First-principles data

Crystal; Symmetry; Theory; V/N [Å^3/atom]
Sn7Si; P-43m; PBE; 34.2